Crystal  Symmetry  Method  Result
orthorhombic CsPbRhF6  Imma  r2SCAN shifted to the HSE06 gap  long-wavelength limit of the optical refractive index n_∞ 1.68; high-frequency relative permittivity 2.83; 589 nm refractive index 1.71; Δn (long-wavelength limit) 0.037; birefringence at 589 nm 0.064; Abbe value 25
hexagonal WMoSe3S  P-6m2  r2SCAN shifted to the HSE06 gap + SOC  long-wavelength limit of the optical refractive index n_∞ 3.52; high-frequency relative permittivity 12.4; 589 nm refractive index 4.37; Δn (long-wavelength limit) 0.747; birefringence at 589 nm 1.499; direct absorption edge (α = 1 μm⁻¹) 1.64 eV
orthorhombic KTl  Cmce  r2SCAN shifted to the HSE06 gap  long-wavelength limit of the optical refractive index n_∞ 4.73; high-frequency relative permittivity 22.4; 589 nm refractive index 2.16; Δn (long-wavelength limit) 0.842; birefringence at 589 nm 0.201; direct absorption edge (α = 1 μm⁻¹) 0.57 eV
Rb2CuPdF6  I4/mmm  r2SCAN shifted to the HSE06 gap  long-wavelength limit of the optical refractive index n_∞ 1.78; high-frequency relative permittivity 3.16; 589 nm refractive index 1.86; Δn (long-wavelength limit) 0.072; birefringence at 589 nm 0.095; Abbe value 11
rhombohedral K3Tl5Br8  R-3m  r2SCAN+rVV10 shifted to the HSE06 gap  long-wavelength limit of the optical refractive index n_∞ 1.98; high-frequency relative permittivity 3.91; 589 nm refractive index 2.06; Δn (long-wavelength limit) 0.007; birefringence at 589 nm 0.008; Abbe value 16
tetragonal C8H9F8N4NiSb  P4/nmm  r2SCAN+rVV10 shifted to the HSE06 gap  long-wavelength limit of the optical refractive index n_∞ 1.67; high-frequency relative permittivity 2.79; 589 nm refractive index 1.70; Δn (long-wavelength limit) 0.082; birefringence at 589 nm 0.087; Abbe value 30
triclinic Y4Zr3O12  P-1  r2SCAN shifted to the HSE06 gap  long-wavelength limit of the optical refractive index n_∞ 1.98; high-frequency relative permittivity 3.93; 589 nm refractive index 2.02; Δn (long-wavelength limit) 0.044; birefringence at 589 nm 0.047; Abbe value 44
Cs3MoS3  C2/m  r2SCAN+rVV10 shifted to the HSE06 gap  long-wavelength limit of the optical refractive index n_∞ 2.18; high-frequency relative permittivity 4.75; 589 nm refractive index 2.03; Δn (long-wavelength limit) 0.168; birefringence at 589 nm 0.337; direct absorption edge (α = 1 μm⁻¹) 1.93 eV